Ga$_{2}$In$_{3}$P$_{3}$As$_{2}$ (Imm2, orthorhombic) | r2SCAN+D4 | conventional cell volume (20 atoms): 484.7 Å³